formula	system	functional	κ_C/(κ_P + κ_C) at T = 300 K (phonon BTE, HSE06, mass substitution on one element) [%]	four-phonon scattering fraction for heat-carrying phonons at 300 K (BTE, HSE06, one element's mass changed) [%]	median mean free path for heat conduction at 300 K from the phonon Boltzmann equation with HSE06 and a modified mass for one element [nm]	HSE06 phonon BTE thermal conductivity in the a direction at 300 K with a modified mass for one atomic species [W/m-K]	lattice thermal conductivity along the b axis at 300 K from the Boltzmann transport equation in HSE06 with the atomic mass of one element changed [W/m-K]	κ_lat,c (300 K, BTE, HSE06, mass substitution on one element) [W/m-K]
MgGeO3 ilmenite	temperature: 300, mass of: Mg, mass: 65.4	Boltzmann equation in the hybrid HSE06, with Mg's mass set to 65.4	2.42	3.7	63.1	15.00	15.00	12.69